Calculated properties

r²SCAN with HSE06 band edges run on calcium bismuth oxide CaBi2O4 in C2/c, V_Bi defect, site 8f at 0.08 0.26 0.99 (remark: further charges may be stable) finished: charge-state transition level (2+/1+) referenced to the VBM = 0.84 eV, charge-state transition level (2+/1+) under the CBM = 2.83 eV, charge-state transition level (1+/0) referenced to the VBM = 1.20 eV, charge-state transition level (1+/0) under the CBM = 2.47 eV, charge-state transition level (0/1-) referenced to the VBM = 1.34 eV, charge-state transition level (0/1-) under the CBM = 2.32 eV
HSE06+SOC run on magnesium titanium oxide MgTi2O5 in Cmc21, conduction-band electrons finished: thermoelectric power at 300 K and a carrier density of 1e+18 cm⁻³ = -673 uV/K, thermoelectric power at 300 K and a carrier density of 1e+19 cm⁻³ = -474 uV/K, thermoelectric power at 300 K and a carrier density of 1e+20 cm⁻³ = -278 uV/K, thermoelectric power at 300 K and a carrier density of 1e+21 cm⁻³ = -93 uV/K